DFT results

crystal & space group & functional & highest Γ-point phonon frequency without LO–TO splitting (HSE06) [cm-1] & HSE06-calculated ratio of the strongest infrared line's strength to the summed strength of all lines [%] & HSE06 integrated intensity of the strongest infrared band [km/mol per formula unit] & summed intensity of all IR-active modes per unit volume with the HSE06 hybrid functional [km/mol per Å³] & frequency ω of the mode with the highest IR intensity at the HSE06 level [cm-1] \\
\hline
In2ZrF6 & P-3m1, #164 & HSE06+D3 & 610 & 57 & 2786 & 25.84 & 446 \\